Task: estimate the r²SCAN+rVV10 result for LiTlSn2I6 [R3].
Answer: cell volume per atom 40 A^3/atom

Task: estimate the DFT-HSE06 result for B9C2N9 [R3m].
Answer: cell volume per atom 6 A^3/atom